First-principles data

monoclinic lutetium sesquioxide, at 300 K / DFT (r2SCAN) / cubic forces at classical thermal displacements percent of harmonic 15 / four phonon percent of heat carrying phonons scattering 11 / tunnelling percent of conductivity 9
Cu₂SiSeS₂ in No. 44, at 300 K / DFT (r2SCAN) / cubic forces at classical thermal displacements percent of harmonic 20 / four phonon percent of heat carrying phonons scattering 14 / tunnelling percent of conductivity 2
GaRhSe₃ in No. 62, at 600 K / r2SCAN+rVV10 / cubic forces at classical thermal displacements percent of harmonic 22 / four phonon percent of heat carrying phonons scattering 10 / tunnelling percent of conductivity 3
Bi₂In₄S₉ in No. 165, at 300 K / DFT (r2SCAN) / cubic forces at classical thermal displacements percent of harmonic 20 / four phonon percent of heat carrying phonons scattering 8 / tunnelling percent of conductivity 22
ZnAlPS in No. 160, at 300 K / DFT (r2SCAN) / cubic forces at classical thermal displacements percent of harmonic 17 / four phonon percent of heat carrying phonons scattering 8 / tunnelling percent of conductivity 0.00
InGaS₃ in No. 36, at 600 K / r2SCAN+rVV10 / cubic forces at classical thermal displacements percent of harmonic 26 / four phonon percent of heat carrying phonons scattering 10 / tunnelling percent of conductivity 6
γ-tantalum oxide nitride, at 300 K / DFT (r2SCAN) / cubic forces at classical thermal displacements percent of harmonic 13 / four phonon percent of heat carrying phonons scattering 6 / tunnelling percent of conductivity 4
Gd₃AlO₆ in No. 36, at 300 K / DFT (r2SCAN) / cubic forces at classical thermal displacements percent of harmonic 15 / four phonon percent of heat carrying phonons scattering 6 / tunnelling percent of conductivity 8
Cd₂GeAs₄ in No. 62, at 300 K / DFT (r2SCAN) / cubic forces at classical thermal displacements percent of harmonic 18 / four phonon percent of heat carrying phonons scattering 12 / tunnelling percent of conductivity 4
hafnium dodecaboride in No. 225, at 300 K / DFT (r2SCAN) / cubic forces at classical thermal displacements percent of harmonic 14 / four phonon percent of heat carrying phonons scattering 11 / tunnelling percent of conductivity 11
BeGaAlSe₄ in No. 82, at 300 K / DFT (r2SCAN) / cubic forces at classical thermal displacements percent of harmonic 16 / four phonon percent of heat carrying phonons scattering 5 / tunnelling percent of conductivity 0.00
Y₃SbO₇ in No. 2, at 600 K / DFT (r2SCAN) / cubic forces at classical thermal displacements percent of harmonic 19 / four phonon percent of heat carrying phonons scattering 17 / tunnelling percent of conductivity 31
Ho₂CuB₄O₁₀ in No. 14, at 300 K / DFT (r2SCAN) / cubic forces at classical thermal displacements percent of harmonic 11 / four phonon percent of heat carrying phonons scattering 5 / tunnelling percent of conductivity 7
double perovskite Ca₂FeOsO₆ in No. 14, at 300 K / r2SCAN+U / cubic forces at classical thermal displacements percent of harmonic 16 / four phonon percent of heat carrying phonons scattering 7 / tunnelling percent of conductivity 10
CaFeAsF in No. 129, at 300 K / DFT (r2SCAN) / cubic forces at classical thermal displacements percent of harmonic 20 / four phonon percent of heat carrying phonons scattering 11 / tunnelling percent of conductivity 2
K₂PaSe₃ in No. 12, at 600 K / r2SCAN+rVV10 / cubic forces at classical thermal displacements percent of harmonic 30 / four phonon percent of heat carrying phonons scattering 16 / tunnelling percent of conductivity 18
YPSe₃S in No. 2, at 300 K / r2SCAN+rVV10 / cubic forces at classical thermal displacements percent of harmonic 18 / four phonon percent of heat carrying phonons scattering 10 / tunnelling percent of conductivity 13
Ca₂MgPtO₆ in No. 14, at 300 K / DFT (r2SCAN) / cubic forces at classical thermal displacements percent of harmonic 16 / four phonon percent of heat carrying phonons scattering 6 / tunnelling percent of conductivity 7
BiCr₃(BO₃)₄ in No. 155, at 300 K / r2SCAN+U / cubic forces at classical thermal displacements percent of harmonic 12 / four phonon percent of heat carrying phonons scattering 7 / tunnelling percent of conductivity 5
thortveitite-type YPS, at 600 K / DFT (r2SCAN) / cubic forces at classical thermal displacements percent of harmonic 19 / four phonon percent of heat carrying phonons scattering 24 / tunnelling percent of conductivity 13
olivine LiMgAsO₄, at 300 K / DFT (r2SCAN) / cubic forces at classical thermal displacements percent of harmonic 15 / four phonon percent of heat carrying phonons scattering 16 / tunnelling percent of conductivity 16
Sc5Si3 in P63/mcm, at 300 K / DFT (r2SCAN) / cubic forces at classical thermal displacements percent of harmonic 14 / four phonon percent of heat carrying phonons scattering 9 / tunnelling percent of conductivity 5
Cu₂NiF₅ in No. 63, at 300 K / r2SCAN+U / cubic forces at classical thermal displacements percent of harmonic 27 / four phonon percent of heat carrying phonons scattering 16 / tunnelling percent of conductivity 19
gallium antimonate in No. 109, at 300 K / DFT (r2SCAN) / cubic forces at classical thermal displacements percent of harmonic 12 / four phonon percent of heat carrying phonons scattering 3 / tunnelling percent of conductivity 2
half-Heusler HfPdSn in F-43m, at 300 K / DFT (r2SCAN) / cubic forces at classical thermal displacements percent of harmonic 14 / four phonon percent of heat carrying phonons scattering 4 / tunnelling percent of conductivity 0.00
BaAl₂TeO₆ in No. 15, at 300 K / DFT (r2SCAN) / cubic forces at classical thermal displacements percent of harmonic 16 / four phonon percent of heat carrying phonons scattering 16 / tunnelling percent of conductivity 9
AuInSe2 in P42/m, at 300 K / r2SCAN+rVV10 / cubic forces at classical thermal displacements percent of harmonic 22 / four phonon percent of heat carrying phonons scattering 16 / tunnelling percent of conductivity 9
CdZnTe₂ in No. 115, at 300 K / r2SCAN+rVV10 / cubic forces at classical thermal displacements percent of harmonic 22 / four phonon percent of heat carrying phonons scattering 24 / tunnelling percent of conductivity 1
sodium aluminum hydroxycarbonate in No. 74, at 300 K / DFT (r2SCAN) / cubic forces at classical thermal displacements percent of harmonic 14 / four phonon percent of heat carrying phonons scattering 15 / tunnelling percent of conductivity 9
manganotapiolite (manganese(II) tantalate), at 300 K / r2SCAN+U / cubic forces at classical thermal displacements percent of harmonic 14 / four phonon percent of heat carrying phonons scattering 14 / tunnelling percent of conductivity 10
Ca₄SeS₃ in No. 13, at 600 K / DFT (r2SCAN) / cubic forces at classical thermal displacements percent of harmonic 24 / four phonon percent of heat carrying phonons scattering 13
LaCoTeO₆ in No. 149, at 600 K / r2SCAN+U / cubic forces at classical thermal displacements percent of harmonic 19 / four phonon percent of heat carrying phonons scattering 9 / tunnelling percent of conductivity 7